DFT results

strained cells' levels (r²SCAN, without spin-orbit coupling) run on β-TeO2, temperature: 300, bands: hse06, carriers: holes, doping: 19 finished: valence-band deformation potential = 1.5 eV
strained cells' levels (r²SCAN, without spin-orbit coupling) run on triclinic cesium bismuth bromide CsBi2Br7 in P-1 finished: valence-band deformation potential = 1.3 eV
strained cells' levels (r²SCAN, without spin-orbit coupling) run on monoclinic sodium scandium sulfide Na3Sc7S12 in C2/m, temperature: 300, bands: hse06, carriers: holes, doping: 19 finished: valence-band deformation potential = 2.4 eV